1. Cu₂AlGaO₄ in P3̄m1, #164: PBE+U cell volume 87.07 Å³, number of atoms in the cell 8
2. TaPdSi in P-62m: r²SCAN+rVV10 conventional cell volume (9 atoms) 133.8 Å³
3. HfSiCSn in P3m1, #156: PET-MAD-S 1.6 (machine-learned potential) unit-cell volume (Z = 2) 151.0 Å³
4. Zr₂TiN₃ in P3̄m1, #164: PBEsol volume of the unit cell (Z = 1) 65.86 Å³